We ran r2SCAN+U on cubic ZnCoCr4O8 (F-43m, no. 216) (at T = 600 K) and found that its median mean free path of heat carriers is 82 nm, its v_median of heat-carrying phonons is 3.8 km s⁻¹ and its median lifetime of the phonons responsible for heat conduction is 19 ps.
When MgGa2TeO6 (C2/c) (at 600 K) is calculated with r2SCAN, the median mean free path of heat carriers is 21 nm, the v_median of heat-carrying phonons is 2.9 km s⁻¹ and the median lifetime of the phonons responsible for heat conduction is 6.2 ps.
We ran r2SCAN+rVV10 on orthorhombic germanium(II) oxide (Pmn2_1, no. 31) (at T = 300 K) and found that its median mean free path of heat carriers is 53 nm, its v_median of heat-carrying phonons is 2.9 km s⁻¹ and its median lifetime of the phonons responsible for heat conduction is 16 ps.
We ran r2SCAN+U on triclinic NiInF6 (P-1, no. 2) (at T = 300 K) and found that its median mean free path of heat carriers is 25 nm, its v_median of heat-carrying phonons is 3.0 km s⁻¹ and its median lifetime of the phonons responsible for heat conduction is 8.5 ps.
When MnHfSnO6 (P42nm) (at 300 K) is calculated with r2SCAN+U, the median mean free path of heat carriers is 76 nm, the v_median of heat-carrying phonons is 3.2 km s⁻¹ and the median lifetime of the phonons responsible for heat conduction is 24 ps.
When hexagonal SrCuSb (P6_3/mmc, no. 194) (at T = 300 K) is calculated with r2SCAN+rVV10, the median mean free path of heat carriers is 26 nm, the v_median of heat-carrying phonons is 2.1 km s⁻¹ and the median lifetime of the phonons responsible for heat conduction is 13 ps.
We ran r2SCAN on A-type europium sesquioxide (at T = 600 K) and found that its median mean free path of heat carriers is 8.9 nm, its v_median of heat-carrying phonons is 2.9 km s⁻¹ and its median lifetime of the phonons responsible for heat conduction is 3.2 ps.
We ran r2SCAN on kyawthuite (bismuth antimonate) (at T = 600 K) and found that its median mean free path of heat carriers is 15 nm, its v_median of heat-carrying phonons is 2.4 km s⁻¹ and its median lifetime of the phonons responsible for heat conduction is 6.2 ps.
We ran r2SCAN on EuHCl (P4/nmm) (at 600 K) and found that its median mean free path of heat carriers is 6.9 nm, its v_median of heat-carrying phonons is 1.9 km s⁻¹ and its median lifetime of the phonons responsible for heat conduction is 3.6 ps.
When orthorhombic Mg7SiN6 (Ibam, no. 72) (at T = 600 K) is calculated with r2SCAN, the median mean free path of heat carriers is 20 nm, the v_median of heat-carrying phonons is 5.1 km s⁻¹ and the median lifetime of the phonons responsible for heat conduction is 3.2 ps.
When Ba4YbRu3O12 (Cm) (at 600 K) is calculated with r2SCAN, the median mean free path of heat carriers is 6.0 nm, the v_median of heat-carrying phonons is 2.3 km s⁻¹ and the median lifetime of the phonons responsible for heat conduction is 2.5 ps.
We ran r2SCAN+rVV10 on orthorhombic ordered Mg0.5Hg0.5Se (Pmn2_1, no. 31) (at T = 300 K) and found that its median mean free path of heat carriers is 7.1 nm, its v_median of heat-carrying phonons is 1.5 km s⁻¹ and its median lifetime of the phonons responsible for heat conduction is 4.1 ps.
When AgCuIn2S4 (I-42m) (at 300 K) is calculated with r2SCAN, the median mean free path of heat carriers is 51 nm, the v_median of heat-carrying phonons is 1.9 km s⁻¹ and the median lifetime of the phonons responsible for heat conduction is 27 ps.
When NZP-type BaTi4(PO4)6 (at T = 600 K) is calculated with r2SCAN, the median mean free path of heat carriers is 0.99 nm, the v_median of heat-carrying phonons is 2.0 km s⁻¹ and the median lifetime of the phonons responsible for heat conduction is 0.52 ps.
We ran r2SCAN on tolovkite (IrSbS) (at T = 600 K) and found that its median mean free path of heat carriers is 64 nm, its v_median of heat-carrying phonons is 2.7 km s⁻¹ and its median lifetime of the phonons responsible for heat conduction is 22 ps.
When orthorhombic SrCaSi (Pnma, no. 62) (at T = 600 K) is calculated with r2SCAN, the median mean free path of heat carriers is 14 nm, the v_median of heat-carrying phonons is 2.4 km s⁻¹ and the median lifetime of the phonons responsible for heat conduction is 5.4 ps.